Computed values

Li2Nd3In4 (C2/m)
functional: r²SCAN
volume of the conventional unit cell (18 atoms): 467.1 Å³

PdNiGe (#129)
functional: MACE-MPA-0 (machine-learned potential)
volume of the conventional unit cell: 83.82 Å³
number of formula units Z: 2
volume per atom: 13.97 Å³

LiEuH3 (Pm-3m)
functional: r²SCAN
volume of the conventional unit cell: 51.50 Å³
number of formula units Z: 1

NaFe(SeO4)2 (C2/m)
functional: r2SCAN+U
volume of the conventional unit cell (24 atoms): 320.6 Å³

TaW₅Mo (#42)
functional: r²SCAN
volume of the conventional unit cell: 451.2 Å³
number of formula units Z: 4

bcc Tl
functional: GGA-PBE
volume of the conventional unit cell (2 atoms): 63.05 Å³

HfZr₃Cu₂ (#123)
functional: r²SCAN
volume of the conventional unit cell (6 atoms): 114.7 Å³

Tl3Zn2SnF9 (P-3m1)
functional: r²SCAN
volume of the conventional unit cell (15 atoms): 237.9 Å³
volume per atom: 15.86 Å³

CaCu₃Zn₂ (#65)
functional: WC
volume of the conventional unit cell: 184.4 Å³
number of atoms in the cell: 12
volume per atom: 15.36 Å³

LiBeP (#186)
functional: HSE06+D3
volume of the conventional unit cell: 66.72 Å³
number of atoms in the cell: 6
volume per atom: 11.12 Å³

Co₂NiAg₃ (#156)
functional: GGA-PBEsol
volume of the conventional unit cell (Z = 1): 82.23 Å³

AgAu₄CuSn₆ (#146)
functional: r²SCAN
volume of the conventional unit cell (hexagonal axes, 36 atoms): 802.8 Å³

Zr₃Nb₂MoN₆ (#156)
functional: AM05
volume of the conventional unit cell (Z = 1): 130.9 Å³
volume per atom: 10.91 Å³

C15 CaPd₂ (#227)
functional: GGA-PBEsol
volume of the conventional unit cell: 440.1 Å³
number of atoms in the cell: 24

Al₃As₂Bi (#119)
functional: PET-OMAD-S (machine-learned potential)
volume of the conventional unit cell (Z = 2): 307.0 Å³

Cs₂Na₂TiTe₄ (#21)
functional: GGA-PBEsol
volume of the conventional unit cell (18 atoms): 739.9 Å³

KTaO3 (Pm-3m)
functional: PET-OMat-S (machine-learned potential)
volume of the conventional unit cell: 65.28 Å³
number of atoms in the cell: 5
volume per atom: 13.06 Å³

Cu₇PtP₈N₁₆ (#82)
functional: B3LYP
volume of the conventional unit cell (64 atoms): 645.1 Å³

Heusler NbCo2Al (Fm-3m)
functional: SCAN
volume of the conventional unit cell: 207.9 Å³
number of formula units Z: 4

Rb₄SnO₄ (#114)
functional: r²SCAN
volume of the conventional unit cell: 397.8 Å³
number of atoms in the cell: 18

SnHg₂ZnTe₄ (#115)
functional: r2SCAN+rVV10+SOC
volume of the conventional unit cell: 280.0 Å³
number of formula units Z: 1
volume per atom: 35.01 Å³

Ba₅Cr₅O₁₄ (#164)
functional: HSE
volume of the conventional unit cell: 338.6 Å³
number of atoms in the cell: 24
volume per atom: 14.11 Å³

GeSSe (#12)
functional: PET-MAD-S 1.6+D3(BJ) (machine-learned potential)
volume of the conventional unit cell: 254.7 Å³
number of formula units Z: 4
volume per atom: 21.23 Å³

Ga₄PAsSb₂ (#156)
functional: PET-MAD-S 1.6 (machine-learned potential)
volume of the conventional unit cell: 201.1 Å³
number of formula units Z: 1